Crystal & Space group & System & Method & Result \\
\hline
Y$_4$ScSe$_4$ & No. 87 & - & r2SCAN & minimum Sc–Se interatomic distance 2.72 angstrom; minimum Y–Se interatomic distance 2.85 angstrom \\
AgAl5 & P-3m1 & - & r2SCAN & elastic stiffness C11 139 GPa; elastic stiffness C12 73.7 GPa; elastic stiffness C13 69.7 GPa; elastic stiffness C33 165 GPa; elastic stiffness C44 23.4 GPa; elastic stiffness C14 -5.8 GPa \\
TbH2 & Fm-3m & - & r2SCAN & minimum Tb–H interatomic distance 2.26 angstrom \\
(10$\bar{1}$1) Cu$_3$VTe$_3$Se surface & No. 160 & top layer half a plane of Cu, then Te, from the bulk band edges & HSE06 & CBM depth below vacuum 3.5 eV \\